First-principles data

Task: estimate the r2SCAN+U result for K2Fe(SO4)2·2H2O [P-1].
Answer: bulk modulus 39 GPa

Q: What does r2SCAN+U give for La2MgVO6 [P21/c]?
A: The bulk modulus is 156 GPa.

Task: estimate the r2SCAN+U result for perovskite VRbF3.
Answer: bulk modulus 75 GPa

Task: estimate the DFT (r2SCAN) result for CrW4Nb3 [P4/mmm].
Answer: bulk modulus 254 GPa

Task: estimate the DFT (PBEsol) result for Na3SbS4 [P-43m].
Answer: bulk modulus 24 GPa

Task: estimate the DFT (r2SCAN) result for Ga2MoTi3 [Cmmm].
Answer: bulk modulus 149 GPa

Task: estimate the rVV10 result for SiGe3S6Se2 [P1] (remark: doubtful: it relaxed to a cell whose proportions differ from the given one's by over 8%).
Answer: bulk modulus 18 GPa

Task: estimate the DFT (r2SCAN) result for Mn4KGeAs2 [P4/mmm].
Answer: bulk modulus 34 GPa

Task: estimate the DFT (r2SCAN) result for Ti3ZrC4 [R-3m].
Answer: bulk modulus 250 GPa

Q: What does DFT (r2SCAN) give for WSi15N32 [R-3]?
A: The bulk modulus is 342 GPa.

Task: estimate the DFT (r2SCAN) result for SnInPd [F-43m].
Answer: bulk modulus 89 GPa

Q: What does PET-OMAD-S+D3(BJ) (machine-learned potential) give for ZnSrSi2N4 [I-4]?
A: The bulk modulus is 150 GPa.

Q: What does optB88-vdW give for BaPbCl4 [P4/mmm]?
A: The bulk modulus is 36 GPa.

Q: What does DFT (r2SCAN) give for RhFeTi2 [Fm-3m]?
A: The bulk modulus is 169 GPa.

Task: estimate the r2SCAN+rVV10 result for BaBr4 [P-1].
Answer: bulk modulus 20 GPa

Q: What does DFT (r2SCAN) give for VNbTa6P8 [Cmm2]?
A: The bulk modulus is 207 GPa.

Task: estimate the r2SCAN+U result for NaMnSi2O6 [C2/c].
Answer: bulk modulus 129 GPa

Q: What does MACE-MPA-0 (machine-learned potential) give for V3HfCN2 [Imm2]?
A: The bulk modulus is 212 GPa.

Task: estimate the DFT (r2SCAN) result for AlPt5Sb [P4/mmm].
Answer: bulk modulus 204 GPa

Q: What does DFT (r2SCAN) give for Co5Fe3 [P4/mmm]?
A: The bulk modulus is 199 GPa.

Q: What does DFT (r2SCAN) give for Mo5W4Nb [P4/mmm]?
A: The bulk modulus is 282 GPa.

Q: What does r2SCAN+rVV10 give for N2H8Cu3P4O12F4 [P21/c]?
A: The bulk modulus is 42 GPa.

Q: What does DFT (r2SCAN) give for Y2ON [R-3m]?
A: The bulk modulus is 164 GPa.

Task: estimate the DFT (PBEsol) result for WMo3N4 [P-3m1].
Answer: bulk modulus 390 GPa